Calculated properties

Q: What does PBEsol+SOC give for HfMgPtZn in F$\bar{4}$3m, No. 216?
A: The volume of the conventional unit cell (Z = 4) is 265.4 Å³ and the volume per atom is 16.59 Å³.

Q: What does HSE06 give for BaGa$_2$In$_2$ in I4/mmm, No. 139?
A: The volume of the conventional unit cell is 261.3 Å³ and the number of atoms in the cell is 10.

Q: What does PET-OMat-S (machine-learned potential) give for BaMgPt$_4$ in F$\bar{4}$3m, No. 216?
A: The volume of the conventional unit cell is 476.4 Å³ and the number of atoms in the cell is 24.

Q: What does revTPSS give for CGe$_3$Ru$_4$ in R3, No. 146?
A: The volume of the conventional unit cell (hexagonal axes, Z = 3) is 319.0 Å³.

Task: estimate the PBEsol result for Ta2O5 in Pmmn.
Answer: volume of the conventional unit cell (14 atoms) 192.9 Å³ and volume per atom 13.78 Å³

Task: estimate the r2SCAN+D3(BJ)-ATM result for ordered Ca$_2$AsCl$_{0.5}$I$_{0.5}$ in R$\bar{3}$m, No. 166.
Answer: volume of the conventional unit cell (hexagonal axes, 24 atoms) 677.3 Å³

Task: estimate the MACE-MPA-0 (machine-learned potential) result for ordered Hf$_{0.5}$Ti$_{0.5}$SiO$_4$ in Immm, No. 71.
Answer: volume of the conventional unit cell 233.2 Å³ and number of atoms in the cell 24

Q: What does r²SCAN give for AlO$_3$Ru in Pm$\bar{3}$m, No. 221?
A: The volume of the conventional unit cell is 57.50 Å³ and the number of atoms in the cell is 5.

Q: What does MACE-MPA-0 (machine-learned potential) give for Al$_3$MnRh$_2$ in P4/mmm, No. 123?
A: The volume of the conventional unit cell (6 atoms) is 79.79 Å³.

Task: estimate the LDA result for AsGa$_3$InN$_3$ in Cm, No. 8.
Answer: volume of the conventional unit cell 230.7 Å³, number of atoms in the cell 16 and volume per atom 14.42 Å³

Q: What does r2SCAN+D4 give for SrZnO2 in R-3m?
A: The volume of the conventional unit cell (hexagonal axes) is 223.0 Å³ and the number of formula units Z is 3.

Q: What does r²SCAN give for CaF$_6$Ni in R$\bar{3}$m, No. 166?
A: The volume of the conventional unit cell (hexagonal axes) is 268.8 Å³ and the number of formula units Z is 3.

Task: estimate the SevenNet-l3i5 (machine-learned potential) result for AlAuGa in F$\bar{4}$3m, No. 216.
Answer: volume of the conventional unit cell (12 atoms) 230.5 Å³ and volume per atom 19.21 Å³

Task: estimate the r2SCAN+D4 result for CdZn2SSe2 in I-4m2.
Answer: volume of the conventional unit cell 278.5 Å³, number of formula units Z 2 and volume per atom 23.21 Å³

Q: What does PBEsol give for Mg$_2$S$_5$SeZn$_4$ in Pmm2, No. 25?
A: The volume of the conventional unit cell is 201.4 Å³, the number of formula units Z is 1 and the volume per atom is 16.79 Å³.

Q: What does r2SCAN+rVV10 give for GeO$_4$Sn in Immm, No. 71?
A: The volume of the conventional unit cell is 510.0 Å³, the number of formula units Z is 8 and the volume per atom is 10.62 Å³.

Task: estimate the PBEsol result for scheelite-type BaMoO$_4$.
Answer: volume of the conventional unit cell 392.6 Å³ and number of atoms in the cell 24

Q: What does PBE give for CoFe$_2$MnPt$_2$ in P2/m, No. 10?
A: The volume of the conventional unit cell (6 atoms) is 81.34 Å³.

Task: estimate the r²SCAN result for TaW in Cmmm, No. 65.
Answer: volume of the conventional unit cell 67.40 Å³ and number of atoms in the cell 4

Task: estimate the r²SCAN result for Br$_3$HgTl in Pm$\bar{3}$m, No. 221.
Answer: volume of the conventional unit cell (5 atoms) 169.4 Å³

Task: estimate the HSE06 result for Al$_2$BeTe$_4$ in I$\bar{4}$, No. 82.
Answer: volume of the conventional unit cell 405.0 Å³, number of formula units Z 2 and volume per atom 28.93 Å³

Q: What does PBEsol give for rock-salt PbTe?
A: The volume of the conventional unit cell (8 atoms) is 267.6 Å³ and the volume per atom is 33.45 Å³.

Q: What does OFR2 give for Al4SbAs3 in Pm-3m?
A: The volume of the conventional unit cell is 156.0 Å³ and the number of atoms in the cell is 8.

Q: What does r2SCAN+rVV10 give for Cl$_2$Pb in P3m1, No. 156?
A: The volume of the conventional unit cell (Z = 3) is 272.7 Å³.